cubic Al$_{2}$Pt$_{6}$B (space group Fm$\bar{3}$m) by PET-MAD-S 1.6 (machine-learned potential) => unit-cell volume 520.4 Å³, number of formula units Z 4
trigonal MnScAgCl$_{6}$ (space group P312) by MACE-MPA-0 (machine-learned potential) => unit-cell volume (9 atoms) 230.7 Å³
vacancy-ordered double perovskite SnRb$_{2}$Br$_{6}$ by DFT-r2SCAN => unit-cell volume (36 atoms) 1245 Å³
tetragonal Fe$_{9}$Cu$_{9}$S$_{16}$ (space group P$\bar{4}$2m) by DFT-r2SCAN => unit-cell volume (34 atoms) 593.3 Å³
HgZnTe2 (space group P-4m2) by DFT-PBEsol => unit-cell volume 124.4 Å³, number of atoms in the cell 4, volume per atom 31.10 Å³
triclinic Si$_{4}$B$_{30}$As$_{4}$P (space group P$\bar{1}$) by r2SCAN+rVV10 => unit-cell volume 809.6 Å³, number of formula units Z 2
orthorhombic VScO$_{2}$Cl$_{2}$ (space group Pmm2) by r2SCAN+D3(BJ) => unit-cell volume 104.2 Å³, number of formula units Z 1
PNbS4 (space group I-4) by DFT-r2SCAN => unit-cell volume 310.1 Å³, number of formula units Z 2